Simulation summary

formula & space group & functional & remark & result \\
\hline
CoMo$_2$B$_2$ & Immm, orthorhombic & r²SCAN & - & conventional cell volume (Z = 2) 101.6 Å³ \\
Ag8Cd15Ga8SnS32 & P1 & r2SCANh & - & cell volume V 1507 Å³; number of formula units Z 1 \\
HfTi$_2$CrN$_4$ & Pmmm, orthorhombic & GGA-PBEsol & - & unit cell volume (Z = 1) 77.38 Å³ \\
AlSnY$_2$C & P4/mmm, tetragonal & HSE & - & conventional cell volume (Z = 1) 100.8 Å³; volume per atom 20.17 Å³ \\
Cd2PbZnSTe3 & Amm2 & DFT-LDA & - & unit-cell volume 450.1 Å³; number of formula units Z 2 \\
epsilon-triiron nitride & - & HSE & doubtful & cell volume V (Z = 2) 90.36 Å³ \\
PbSnRu & Ima2, orthorhombic & HISS & - & unit cell volume 239.9 Å³; number of formula units Z 4 \\
NpY$_3$Na$_4$Se$_8$ & R$\bar{3}$m, rhombohedral & r2SCAN+rVV10 & - & volume of the conventional unit cell (hexagonal axes) 1226 Å³; number of atoms in the cell 48 \\
cesium nitrite & Amm2, orthorhombic & HSE & - & cell volume (8 atoms) 170.6 Å³ \\
WMoInCsO$_8$ & P3m1, trigonal & RPBE & - & unit cell volume (Z = 1) 280.1 Å³ \\
CdMgTe$_2$ & I$\bar{4}$2d, tetragonal & r²SCAN & - & volume of the unit cell 551.9 Å³; number of formula units Z 4 \\
AsOF & Cc, monoclinic & HSE06+D3 & - & cell volume 208.6 Å³; number of atoms in the cell 12 \\
Pb$_2$Tl$_2$O$_3$ & R$\bar{3}$m, rhombohedral & vdW-DF3-opt2 & - & cell volume (hexagonal axes) 425.5 Å³; number of atoms in the cell 21 \\
lanthanum(III) selenide & R$\bar{3}$m, rhombohedral & PBE+D3(BJ) & - & unit-cell volume (hexagonal axes, 15 atoms) 478.5 Å³ \\
Ta$_2$BaS$_4$ & Pmm2, orthorhombic & r2SCAN+rVV10 & - & unit-cell volume 305.8 Å³; number of formula units Z 2 \\
ZnPb$_3$S$_4$ & P$\bar{4}$3m, cubic & DFT-LDA & - & cell volume (8 atoms) 233.3 Å³ \\
NiSrNaF$_6$ & P$\bar{3}$1c, trigonal & PBE+U & - & volume of the unit cell (18 atoms) 270.7 Å³ \\
ZnSrAsH & P3m1, trigonal & r²SCAN & - & conventional cell volume 74.39 Å³; number of atoms in the cell 4; volume per atom 18.60 Å³ \\
Ti$_2$Si & Fd$\bar{3}$m, cubic & PET-OMAD-S (machine-learned potential) & - & volume of the unit cell (Z = 16) 804.8 Å³ \\
zinc-blende CdTe & F-43m & RPBE+D3 & - & cell volume V (Z = 4) 282.7 Å³; volume per atom 35.34 Å³ \\
rhombohedral perovskite cesium germanium iodide & - & B3LYP & it relaxed far from the starting structure & unit cell volume (hexagonal axes, 15 atoms) 764.4 Å³ \\
AlMgSrSi$_3$ & P3m1, trigonal & r²SCAN & - & volume of the unit cell 120.5 Å³; number of atoms in the cell 6 \\
TaZrC$_2$ & P$\bar{3}$m1, trigonal & DFT-LDA & - & cell volume V 139.6 Å³; number of formula units Z 3 \\
AlRu$_2$W & Fm$\bar{3}$m, cubic & PET-OMat-S (machine-learned potential) & - & unit-cell volume (16 atoms) 229.6 Å³; volume per atom 14.35 Å³ \\